Simulation summary

BaGdO2 (R-3m), (10-17) surface | r2SCAN+rVV10 | workfunction: 2.5 eV
B20 ruthenium monosilicide(111), Si-terminated, with 3 Ru beneath | DFT (r2SCAN) | workfunction: 5.0 eV
hexagonal BiTi(0001) (P6₃/mmc, #194), terminated by half a plane of Bi, with Ti beneath | DFT (r2SCAN) | workfunction: 4.5 eV
tetragonal V₃P(110) (I4̄, #82), film thickness 13.1 Å | DFT (PBEsol) | workfunction: 3.8 eV
monoclinic Al₇Ag₃(110) (C2/m, #12), film thickness 5.8 Å | DFT (PBEsol) | workfunction: 4.1 eV